Calculated properties

PBEsol+DMFT gives monoclinic FePd$_{8}$Cu$_{2}$ (#12) (-2% equibiaxial strain in (001)) a largest persistent d-electron local moment in the paramagnet of 3.016 μB and a largest unscreened (instantaneous) d-shell local moment of 3.119 μB. r2SCAN gives the (10-13) surface of TmMn6Sn6 (P6/mmm) (remark: perhaps lowered by a distortion) an E$_{surf}$ of 1.03 J/m2. r2SCAN gives orthorhombic Sc$_{2}$Mn$_{3}$Ge (#40) an average Bader volume of Sc of 12.1 Å^3, an average Bader volume of Mn of 17.9 Å^3 and an average Bader volume of Ge of 22.7 Å^3. r2SCAN+U gives BaV2MoO8 (C2/m) an enthalpy of formation of -2.54 eV/atom. r2SCAN+U predicts that monoclinic Co$_{3}$(C$_{2}$O$_{4}$)(SeO$_{3}$)$_{2}$ (#12) has an EFG tensor eigenvalue V$_{zz}$ for C of 3.45 ×10²¹ V/m², an electric field gradient asymmetry η at the carbon nucleus of 0.32, an EFG tensor eigenvalue V$_{zz}$ for Se of -35.1 ×10²¹ V/m² and an electric field gradient asymmetry η at the selenium nucleus of 0.01. WC gives tetragonal HfCo$_{4}$Ga$_{3}$ (#139) a calculated band gap of 0.00 eV. r2SCAN predicts that the Se 3d core level of stannite-type Cu$_{2}$ZnGeSe$_{4}$ (reference: 2H-NbSe2, in space group 194) has a binding energy with respect to the top of the valence band of 54.34 eV, a ΔBE of 1.24 eV, an initial-state contribution to the core-level shift of 0.96 eV and a core-level shift due to final-state effects of 0.28 eV. r2SCAN+rVV10 gives triclinic RbLaGe$_{2}$Cl$_{8}$ (#2) a distance to the convex hull of 102 meV per atom, an E$_{coh}$ per atom of 3.72 eV/atom and a mass per unit volume of 2.92 g/cc. r2SCAN gives tetragonal ScAlN$_{2}$ (#123) (+1.6% equibiaxial strain in (001)) (remark: without LO-TO splitting) a maximum zone-center phonon frequency (no LO-TO splitting) of 665 cm⁻¹. PBEsol gives tetragonal NaLaTi$_{2}$O$_{6}$ (#123) (lattice parameters set to NaLaSn$_{2}$O$_{6}$ values) (remark: doubtful) a conduction-band effective mass of 0.68 m0. r2SCAN+U+rVV10 gives monoclinic Cs$_{5}$RbZnCoO$_{5}$ (#8) a distance to the convex hull of 21 meV per atom and a mass per unit volume of 4.93 g/cc. r2SCAN+rVV10 gives Cs2AgAuCl6 (I4/mmm) (at 300 K) a frequency at 50% cumulative lattice thermal conductivity of 28 cm⁻¹ and a frequency at 90% cumulative lattice thermal conductivity of 70 cm⁻¹.